DFT results

LaGaGeO5 in Pbam was studied in r2SCAN, where its net magnetic moment equals 0.00 μB/atom.
C10H18Cu2N4O10 in P-1 was studied in r²SCAN+rVV10, where its mean Bader charge (N) equals -1.16 e, its mean Bader charge (H) equals 0.44 e, its mean Bader charge (Cu) equals 1.16 e, its mean Bader charge (C) equals 0.69 e and its mean Bader charge (O) equals -1.25 e.